PBEsol gives ScAuAg [I4mm] (-1% uniaxial strain along [110]) a theoretical band gap of 0.00 eV.